Computed values

formula & symmetry & theory & result \\
\hline
MoRuTaW & F-43m, No. 216 & PET-OMAD-S (machine-learned potential) & unit cell volume 246.9 Å³; number of formula units Z 4 \\
Br$_{3}$InKTl & Imm2, No. 44 & DFT (PBEsol) & volume of the unit cell 419.2 Å³; number of formula units Z 2 \\
Al$_{2}$AsGa$_{2}$Sb$_{3}$ & Fmm2, No. 42 & PET-MAD-S 1.6 (machine-learned potential) & unit cell volume 880.2 Å³; number of atoms in the cell 32 \\
Ir$_{3}$V & P6$_{3}$/mmc, No. 194 & hybrid DFT (HSE06) & unit-cell volume (8 atoms) 108.5 Å³ \\
γ-ClCu & - & revPBE & unit cell volume 167.1 Å³; number of atoms in the cell 8; volume per atom 20.89 Å³ \\
Ge$_{3}$InNi$_{4}$Y$_{2}$ & P-4m2, No. 115 & DFT (r2SCAN) & unit cell volume (10 atoms) 165.2 Å³ \\
AgAsF$_{7}$ & Pnma, No. 62 & DFT (r2SCAN) & conventional cell volume 527.0 Å³; number of atoms in the cell 36 \\
Cu$_{3}$O$_{6}$Y & I4$_{1}$/a, No. 88 & HSEsol & volume of the conventional unit cell 875.2 Å³; number of atoms in the cell 80 \\
AgGaS$_{4}$Zn$_{2}$ & Fmm2, No. 42 & hybrid DFT (HSE06) & volume of the unit cell (Z = 4) 664.9 Å³; volume per atom 20.78 Å³ \\
fcc HPt & - & revPBE & volume of the unit cell 74.77 Å³; number of atoms in the cell 8; volume per atom 9.346 Å³ \\
Ta2Mo & P4/nmm & GAM & unit cell volume (6 atoms) 104.2 Å³; volume per atom 17.37 Å³ \\
ordered Ge$_{0.5}$Sn$_{2.5}$N$_{4}$ & Pm, No. 6 & DFT (PBE) & conventional cell volume (14 atoms) 227.1 Å³ \\
Li2Fe3F8 & C2/m & hybrid DFT (HSE06) & volume of the conventional unit cell 314.6 Å³; number of atoms in the cell 26 \\
HfNaNbO$_{6}$Sr & P4/nmm, No. 129 & MACE-MPA-0 (machine-learned potential) & cell volume V 272.3 Å³; number of formula units Z 2 \\
HfSe$_{3}$TeZr & P3m1, No. 156 & rVV10 & volume of the unit cell 163.4 Å³; number of formula units Z 1; volume per atom 27.24 Å³ \\
Cu$_{2}$Ga$_{2}$SSe$_{3}$ & C2, No. 5 & HSEsol & volume of the unit cell 329.0 Å³; number of formula units Z 2; volume per atom 20.56 Å³ \\
AgCoMoSiVZn & P1, No. 1 & DFT (r2SCAN) & volume of the unit cell (78 atoms) 1048 Å³ \\
AsCl$_{3}$F$_{6}$ & P2$_{1}$/c, No. 14 & r2SCAN+rVV10 & unit cell volume 680.8 Å³; number of atoms in the cell 40 \\
Bi$_{2}$Ir & C2/m, No. 12 & SevenNet-l3i5 (machine-learned potential) & unit cell volume (12 atoms) 317.1 Å³; volume per atom 26.42 Å³ \\
chalcopyrite MgSiN2 & I-42d & DFT (PBEsol) & unit cell volume (Z = 4) 171.9 Å³; volume per atom 10.74 Å³ \\
CuLaSe & P4/nmm, No. 129 & DFT (PBEsol) & volume of the unit cell (6 atoms) 142.4 Å³ \\
BiGd$_{3}$O$_{7}$ & Cmcm, No. 63 & DFT (r2SCAN) & unit-cell volume (Z = 4) 631.0 Å³ \\
BaNi$_{2}$Si & Pmmn, No. 59 & DFT (r2SCAN) & conventional cell volume 157.9 Å³; number of atoms in the cell 8 \\
Cu$_{5}$Rh & R32, No. 155 & MACE-MPA-0 (machine-learned potential) & volume of the unit cell (hexagonal axes) 224.3 Å³; number of atoms in the cell 18; volume per atom 12.46 Å³ \\
AlCuZr$_{6}$ & Fm-3m, No. 225 & DFT (PBEsol) & unit cell volume (Z = 4) 632.3 Å³ \\
AsF$_{5}$ORb$_{2}$ & I4mm, No. 107 & DFT (r2SCAN) & volume of the conventional unit cell 313.5 Å³; number of formula units Z 2 \\
LaNi2NO5 & C2/m & r2SCAN+U & cell volume 892.8 Å³; number of atoms in the cell 72 \\
cubic Al$_{3}$Zr & - & MACE-MPA-0 (machine-learned potential) & volume of the unit cell (4 atoms) 68.59 Å³ \\
AsGeMo & P4/nmm, No. 129 & MS0 & cell volume V (6 atoms) 95.40 Å³ \\
Mo2V3Co & R-3m & WC & unit cell volume (hexagonal axes) 239.0 Å³; number of formula units Z 3; volume per atom 13.28 Å³ \\
CN$_{2}$Zn & I-42d, No. 122 & r2SCANh & volume of the unit cell 121.4 Å³; number of formula units Z 4 \\
AgC$_{2}$Cs & P4/mmm, No. 123 & r2SCAN+SOC & cell volume (4 atoms) 121.7 Å³; volume per atom 30.41 Å³ \\